[r2SCAN meta-GGA] MnGeTe₃ in #12, (001) facet: work function = 5.1 eV
[GGA-PBEsol] HfCoSi in Pnma, (010) surface, 3.8 Å film: work function = 4.3 eV
[r2SCAN+rVV10] NbMn₂S₆, As at the S position (next to 1 Mn and 2 Nb) in a sheet, 1 in every 18 substituted: work function = 5.5 eV
[optB88-vdW] HfGe in #225, (001) facet, 10.7 Å thick film: work function = 4.5 eV
[r2SCAN meta-GGA] SrRh₂P₂ in #139, (103) facet: work function = 3.9 eV
[r2SCAN meta-GGA] Ba₃Al₅ in #194, (0001) facet, terminated by a half layer of Ba, with Al beneath: work function = 2.3 eV
[r2SCAN meta-GGA] Ti₂NbP in #63, (001) facet, NbP-terminated, with Ti beneath: work function = 4.2 eV
[GGA-PBEsol] NbIr, (001) slab, slab thickness of about 10 Å: work function = 4.1 eV